{"formula": "ordered InCl0.25I0.75", "sg": "Cmmm", "case": "indium-site zinc (next to 1 Cl and 5 I), 1 in 16", "xc": "vdW-DF2", "total spin magnetic moment of the cell [Bohr magnetons]": 1.001, "max. atomic spin moment ms [Bohr magnetons]": 0.282}
{"formula": "Ca3SiO5", "sg": "P63mc", "case": "neutral calcium monovacancy, 36-atom cell", "xc": "PBEsol", "remark": "doubtful", "total spin magnetic moment of the cell [Bohr magnetons]": 0.000}
{"formula": "Ca6ZrSe8", "sg": "Fm-3m", "case": "neutral Ca interstitial, 30-atom cell", "xc": "LDA", "remark": "doubtful", "total spin magnetic moment of the cell [Bohr magnetons]": 0.000}
{"formula": "Ba2BiTaO6", "sg": "R-3", "case": "Co substituting for Bi, 1 in 4", "xc": "r²SCAN+rVV10", "remark": "doubtful: the moment doesn't fit the electron count, so bands are partly filled on this k-mesh", "total spin magnetic moment of the cell [Bohr magnetons]": 3.407, "max. atomic spin moment ms [Bohr magnetons]": 2.770}
{"formula": "Al7P3As4", "sg": "R3m", "case": "neutral aluminum monovacancy (site 1 of 7), 56-atom cell", "xc": "PBEsol", "remark": "doubtful: the moment doesn't fit the electron count, so bands are partly filled on this k-mesh", "total spin magnetic moment of the cell [Bohr magnetons]": 1.202, "max. atomic spin moment ms [Bohr magnetons]": 0.299}
{"formula": "SiO2", "sg": "P6322", "case": "silicon-site iridium, 1 in 12", "xc": "LAK", "total spin magnetic moment of the cell [Bohr magnetons]": 1, "max. atomic spin moment ms [Bohr magnetons]": 0.635}
{"formula": "Na2ScCrO4", "sg": "P2/m", "case": "neutral oxygen monovacancy (3-fold site), 32-atom cell", "xc": "PBEsol", "total spin magnetic moment of the cell [Bohr magnetons]": 12, "max. atomic spin moment ms [Bohr magnetons]": 2.542}
{"formula": "V2Pt2S3Se5", "sg": "Cm", "case": "sulfur-site tellurium (site 2 of 3), 1 in 6", "xc": "r²SCAN+D3(BJ)", "total spin magnetic moment of the cell [Bohr magnetons]": 4.001, "max. atomic spin moment ms [Bohr magnetons]": 1.360}
{"formula": "CaBi2ZrO6", "sg": "R3", "case": "neutral Zr-on-Bi antisite (site 2 of 2), 30-atom cell", "xc": "r²SCAN+rVV10", "total spin magnetic moment of the cell [Bohr magnetons]": 1}